r²SCAN run on cubic cesium perchlorate finished: conventional cell volume (24 atoms) = 492.0 Å³
vdW-DF2 run on Co4Ni4AsP3 in I4mm, no. 107 finished: conventional cell volume (24 atoms) = 303.7 Å³
PET-OMAD-S (machine-learned potential) run on TaSn in P-6m2, no. 187 finished: conventional cell volume = 55.50 Å³, number of formula units Z = 1
r²SCAN+rVV10 run on ZnSeCl in P-1, no. 2 finished: conventional cell volume (Z = 2) = 142.6 Å³